Calculated properties

formula; space group; method; result
ZnMn3O7; R-3; r2SCAN+U+rVV10; "modulus of rigidity 50.9 GPa; Young's modulus E 134 GPa; Poisson ratio (ν) 0.31; ρ 4.91 g/cm3; bulk modulus under hydrostatic loading 103 GPa; universal anisotropic index 6.8"
hexagonal In2H3P3O9; P63/m; r2SCAN meta-GGA; "modulus of rigidity 13.9 GPa; Young's modulus E 33.9 GPa; Poisson ratio (ν) 0.22; ρ 3.37 g/cm3; bulk modulus under hydrostatic loading 17.2 GPa; universal anisotropic index 2.3"
In4Te3S; P63mc; r2SCAN+rVV10; "modulus of rigidity 14 GPa; Young's modulus E 35 GPa"
monoclinic Mg7La3Ge4; C2/m; r2SCAN meta-GGA; "modulus of rigidity 40.9 GPa; Young's modulus E 99.1 GPa; Poisson ratio (ν) 0.21; ρ 4.47 g/cm3; bulk modulus under hydrostatic loading 56.7 GPa; universal anisotropic index 0.38"
CaPbTe2; R-3m; r2SCAN+rVV10; "modulus of rigidity 25 GPa; Young's modulus E 64 GPa"
tetragonal HgAu2Mg3; P4/mmm; r2SCAN meta-GGA; "modulus of rigidity 31 GPa; Young's modulus E 81 GPa"
orthorhombic Al4AuSr; Cmcm; r2SCAN meta-GGA; "modulus of rigidity 49 GPa; Young's modulus E 120 GPa"
Y2AgAl; Pmma; r2SCAN meta-GGA; "modulus of rigidity 30.0 GPa; Young's modulus E 78.6 GPa; Poisson ratio (ν) 0.31; ρ 5.48 g/cm3; bulk modulus under hydrostatic loading 67.9 GPa; universal anisotropic index 0.97"
La3Pd2Al9; Immm; r2SCAN meta-GGA; "modulus of rigidity 51.7 GPa; Young's modulus E 128 GPa; Poisson ratio (ν) 0.23; ρ 5.07 g/cm3; bulk modulus under hydrostatic loading 77.5 GPa; universal anisotropic index 0.77"
orthorhombic Pd4NiMn3; Fmmm; r2SCAN meta-GGA; "modulus of rigidity 65.4 GPa; Young's modulus E 171 GPa; Poisson ratio (ν) 0.31; ρ 9.44 g/cm3; bulk modulus under hydrostatic loading 149 GPa; universal anisotropic index 1.1"
tetragonal Ag2Cu3; P4/nmm; r2SCAN meta-GGA; "modulus of rigidity 33 GPa; Young's modulus E 91 GPa"
orthorhombic InPtMg3; Pmmn; r2SCAN meta-GGA; "modulus of rigidity 27.0 GPa; Young's modulus E 71.2 GPa; Poisson ratio (ν) 0.32; ρ 6.23 g/cm3; bulk modulus under hydrostatic loading 64.6 GPa; universal anisotropic index 0.66"
tetragonal GaIr4Sr2Si3; P-4m2; r2SCAN meta-GGA; "modulus of rigidity 61.9 GPa; Young's modulus E 163 GPa; Poisson ratio (ν) 0.32; ρ 10.2 g/cm3; bulk modulus under hydrostatic loading 148 GPa; universal anisotropic index 0.12"
rhombohedral MgTiMoP3O12; R3c; r2SCAN+U; "modulus of rigidity 51.6 GPa; Young's modulus E 137 GPa; Poisson ratio (ν) 0.32; ρ 3.35 g/cm3; bulk modulus under hydrostatic loading 127 GPa; universal anisotropic index 0.09"
orthorhombic CuCaSrGe2Si; Fmmm; r2SCAN meta-GGA; "modulus of rigidity 49.1 GPa; Young's modulus E 117 GPa; Poisson ratio (ν) 0.19; ρ 4.54 g/cm3; bulk modulus under hydrostatic loading 61.2 GPa; universal anisotropic index 0.56"
monoclinic TiCrO4; C2/m; r2SCAN+U; "modulus of rigidity 71.7 GPa; Young's modulus E 192 GPa; Poisson ratio (ν) 0.33; ρ 3.95 g/cm3; bulk modulus under hydrostatic loading 193 GPa; universal anisotropic index 0.90"